Simulation summary

Calculations on gaspéite (nickel carbonate) with B3LYP (remark: in its own antiferromagnetic order) yield a net magnetic moment μ of 0.00 μ_B/atom.
Calculations on BiGaInAg (F-43m) with r2SCAN yield an absorptive part of the interband relative permittivity at 3 eV of 10 and an absorptive part of the interband relative permittivity at 5 eV of 2.4.
Calculations on InCu2SeS2 (Cc) with HSE06 yield a calculated energy band gap of 0.00 eV.
Calculations on ordered Sr0.25Ca0.75Ag (P3m1) with PBEsol yield a mean density of states in a window of roughly ±0.2 eV centred on EF of 0.582 states/eV per atom.
Calculations on AlZn4Sc (C2/m) with r2SCAN yield an incompressibility of 89 GPa.
Calculations on Pd7Ge (Fm-3m) with RPBE (remark: on (111)) yield an electrochemical double layer capacitance per unit area at the RPBE level of 15.3 μF/cm² and a PZC (RPBE) of 0.21 V.
With PET-OMat-S (machine-learned potential), we obtain for HgZn5Ni8Ge2 (Cmmm) (remark: doubtful: the cell and its end members may not have kept one structure) a ΔH_mix relative to Ni4Zn3Ge (I4/mmm) and Ni4Hg3Ge (I4/mmm) of 33.06 meV atom⁻¹.
Calculations on In2CuLa6 (P-62m) with r2SCAN yield a distance between the nearest lanthanum and copper atoms of 2.99 Å and a distance between the nearest lanthanum and indium atoms of 3.42 Å.